{"compound": "CrNdS3", "space_group": "#62", "method": "r2SCANh", "remark": "4f levels left out", "band gap by r2SCANh [eV]": 1.11, "excess of the least direct gap over the band gap by r2SCANh [eV]": 0.00}